{"formula": "barium yttrium zirconium oxide (Ba2YZrO6)", "sg": "Fm-3m, No. 225", "xc": "HSE06", "computed spin-resolved band gap (one channel) [eV]": 6.04}
{"formula": "SrOsO3", "sg": "Pnma", "xc": "HSE06", "computed spin-resolved band gap (one channel) [eV]": 2.28}